[r2SCAN+rVV10 with HSE06 band edges] ordered MgTe₀.₅Se₀.₅ in I4̄2d, V_Te center, optimal growth conditions for forming the defect (remark: further charges may be stable): formation energy ΔEf with the Fermi level at the center of the bandgap = 1.77 eV